Simulation summary

We ran r2SCAN+U on CsCaTiF6 (C2/m) and found that its quadrupole coupling size (Ca) is 3.13 MHz and its highest NQR line (Ca) is 0.657 MHz.
When BaLaAgTe₂S (Cmcm, orthorhombic) is calculated with r2SCAN+rVV10, the highest phonon frequency is 246 cm-1, the mean phonon frequency is 110 cm-1, the Debye temperature of the mean phonon frequency is 212 K, the widest phonon gap is 35 cm-1, the zero point energy is 20.5 meV/atom and the isochoric specific heat at 298 K is 0.217 J/(g K).
We ran r2SCAN+rVV10 on P6/mmm YB2(10-11) on Im-3m W(110) and found that its work of separation is 3.68 J/m², its shortest distance across is 2.15 Å and its contact potential is -0.927 eV.
When Na2MnNpTe4 (P2/m) is calculated with r2SCAN+rVV10, the states at the Fermi level is 0.35 per eV per atom.
When Fe₅AlH₄ (P-3m1, trigonal) is calculated with DFT (r2SCAN), the net moment is 0.00 μB per atom.
We ran RS-DDH on Cs₂TiSe₃ (Cmcm, orthorhombic) (+2% isotropic strain within the (010) plane) and found that its computed band gap is 2.50 eV.
When Sc₃Mg₁₂Zr (P4/mmm, tetragonal) is calculated with DFT (r2SCAN), the absorption of a small sphere in water (400 to 700 nm) is 19 μm²/μm³ and the absorption of a small sphere in water (700 to 1350 nm) is 5.7 μm²/μm³.
When La₃AuAl₃Ge₂ (P-62m, hexagonal) is calculated with DFT (r2SCAN), the quadrupole coupling size (Al) is 3.60 MHz, the highest NQR line (Al) is 1.02 MHz, the field gradient Vzz (Ge) is -15.4 ×10²¹ V/m², the field gradient's asymmetry (Ge) is 0.00, the quadrupole coupling size (Ge) is 72.9 MHz and the highest NQR line (Ge) is 12.2 MHz.
When Y₄CP (C2/c, monoclinic) is calculated with r2SCAN+rVV10, the shear modulus is 39.1 GPa, the Young's modulus is 96.5 GPa, the Poisson ratio is 0.24, the density is 4.40 g/cm³, the hydrostatic bulk modulus is 58.8 GPa and the universal anisotropy index is 0.43.
We ran DFT (r2SCAN) on WGe₂ (Pnma, orthorhombic) (300 K) (remark: metallic, and in good metals electrons carry most of the heat; the lattice part leaves out scattering by electrons, so may be too high) and found that its electronic thermal conductivity by Wiedemann Franz at 300 K is 20 W/(m K), its lattice thermal conductivity within one 100 nm grain (a) is 8.4 W/(m K), its lattice thermal conductivity within one 100 nm grain (b) is 13 W/(m K) and its lattice thermal conductivity within one 100 nm grain (c) is 10 W/(m K).
When a Sr substitutional on Ba (SrBa) in Ba₂NH (R-3m, rhombohedral) (in the growth limit that most favours this defect) is calculated with r2SCAN with HSE06 band edges, the formation energy with Fermi level at valence band top (charge +4) is -2.79 eV and the formation energy with Fermi level at valence band top (charge +3) is -2.24 eV.
We ran r2SCAN+rVV10 on Ba₂Sr₅Bi₃P₂ (I4/mmm, tetragonal) and found that its unscreened plasma energy of free electrons is 1.58 eV, its least unscreened plasma energy over polarisations is 0.97 eV, its lowest plasmon is 10.37 eV, its sunlight absorbed by an opaque piece is 71 %, its daylight through a 10 nm film is 46 % and its width of hyperbolic range is 0.00 eV.
When Y₄BSeS₂ (I-4m2, tetragonal) is calculated with DFT (r2SCAN), the states at the Fermi level per eV per atom of its element (Y 4d) is 0.35, the states at the Fermi level per eV per atom of its element (B 2p) is 0.29, the states at the Fermi level per eV per atom of its element (Se 4p) is 0.039 and the states at the Fermi level per eV per atom of its element (S 3p) is 0.043.
When LaRh₃Cu₂ (P6/mmm, hexagonal) is calculated with DFT (r2SCAN), the electrons per atom (filled shells, La 5d) is 2.1, the band centre from the Fermi level (filled shells, La 5d) is -2.72 eV, the electrons per atom (filled shells, La 4f) is 0.2, the band centre from the Fermi level (filled shells, La 4f) is -1.74 eV, the electrons per atom (filled shells, Rh 4d) is 8.3 and the band centre from the Fermi level (filled shells, Rh 4d) is -2.39 eV.
When the (100) surface plane of perovskite-type ScRh₃B is calculated with r2SCAN+rVV10, the surface energy is 2.53 J/m².
We ran DFT (r2SCAN) on KClO₂ (Cmcm, orthorhombic) and found that its quadrupole coupling size (Cl) is 99.4 MHz, its highest NQR line (Cl) is 51.6 MHz, its field gradient Vzz (O) is 24.5 ×10²¹ V/m², its field gradient's asymmetry (O) is 0.39, its quadrupole coupling size (O) is 15.2 MHz and its highest NQR line (O) is 4.43 MHz.